Calculated properties

As measured, SiP (Cmc21) has a density of 2.4 g/cm³ (powder). According to r2SCAN+rVV10, SiP (R3m, rhombohedral) has a mass per unit volume of 2.38 g/cm³, an E_hull (compound itself excluded from the hull) of -39 meV per atom and a cohesive energy per atom of 4.35 eV per atom. According to r2SCAN+rVV10, BaAg3Sb2 (P-3m1, trigonal) has a Ba 5d partial density of states at the Fermi level per eV per Ba atom of 0.43, an Ag 4d partial density of states at the Fermi level per eV per Ag atom of 0.14, a Sb 5s partial density of states at the Fermi level per eV per Sb atom of 0.016 and a Sb 5p partial density of states at the Fermi level per eV per Sb atom of 1.02.